Simulation summary

| formula | symmetry | method | colour CIELAB (L*) | colour CIELAB (a*) | colour CIELAB (b*) | colour CIELAB (C*) |
|---|---|---|---|---|---|---|
| AgBa | Pm-3m | r2SCAN | 65 | -5 | -19 | 20 |
| Ni7Sb3 | C2/m | r2SCAN | 79 | 0.00 | 9 | 9 |
| AlIr2TiY | I-4m2 | r2SCAN | 75 | -2 | -2 | 3 |
| Al4Pd2LaSi | P4/nmm | r2SCAN | 74 | 0.00 | -1 | 1 |
| Zn15Au2Zr2 | R-3m | r2SCAN | 76 | 2 | -2 | 2 |
| Ag2Au6Ge | Cmmm | r2SCAN | 90 | 0.00 | 14 | 14 |
| Zn6TaHf2 | P6/mmm | r2SCAN | 75 | 2 | 3 | 4 |
| Sc6TeSe2S3 | C2/m | r2SCAN | 71 | 1 | 31 | 31 |
| NaTl | Fd-3m | r2SCAN | 87 | 2 | 4 | 4 |
| Al4Au3Ba2Si | P-4m2 | r2SCAN | 80 | -1 | 5 | 5 |
| CoCr3Ta2 | R-3m | r2SCAN | 83 | 0.00 | 2 | 2 |
| PtNiP | P2_1/m | r2SCAN | 76 | 3 | 6 | 7 |
| SnMgPr | I4/mmm | r2SCAN | 72 | 1 | 0.00 | 1 |
| SnMn6CrN2 | P4/mmm | r2SCAN | 76 | -1 | 5 | 5 |
| SnIn2CuBa | I4mm | r2SCAN | 80 | 2 | -3 | 4 |
| Ni3Dy2Si5 | Ibam | r2SCAN | 75 | 0.00 | 0.00 | 0.00 |
| Ba5P9 | Fdd2 | r2SCAN+rVV10 | 62 | -4 | -3 | 5 |
| In4Pd2MgLa | Amm2 | r2SCAN | 80 | 1 | 1 | 1 |
| Sn3AgSe4 | I4/mmm | r2SCAN+rVV10 | 78 | 3 | -6 | 7 |
| L10 NiFe | - | r2SCAN | 84 | -2 | 5 | 6 |
| Co | Im-3m | r2SCAN | 72 | -3 | -12 | 12 |
| ordered SrMg0.75Zn0.25 | P4/mmm | r2SCAN | 82 | -3 | 1 | 3 |
| Rh5B4 | P63/mmc | r2SCAN | 73 | 4 | 1 | 4 |
| In2PdBaGe | I4mm | r2SCAN | 80 | -4 | 1 | 4 |
| In3PtIr2Mg3 | P-62m | r2SCAN | 76 | -1 | 10 | 10 |
| Ga2IrRhCa | P4/nmm | r2SCAN | 82 | 0.00 | 3 | 3 |
| eta-MgZn2 | P63/mmc | r2SCAN | 91 | 0.00 | -1 | 1 |
| ordered ZnIn0.5Ga2.5 | Immm | r2SCAN | 94 | 0.00 | -1 | 1 |
| Sn4Ga4Sr | P4_2/nmc | r2SCAN | 90 | 0.00 | 0.00 | 0.00 |
| SnIn4CaS8 | R3m | r2SCAN+rVV10 | 55 | 1 | -7 | 7 |
| Bi4La8SbTe3 | R-3m | r2SCAN+rVV10 | 66 | 0.00 | -1 | 1 |
| GaAg3Ba | Imma | r2SCAN | 82 | -3 | 8 | 9 |